Calculated properties

compound, symmetry, case, method, result
EuCdSn(10-10) surface, "P6_3mc, #186", thickness t = 12.7 Å, MACE-MPA-0 (machine-learned potential), γ_surf 0.8 J/m2
Li2(SH)(SeH), "Pm, #6", -, r²SCAN, distance to the convex hull 2 meV per atom; cohesive energy (E_coh) 3.02 eV per atom; density 2.06 g/cm^3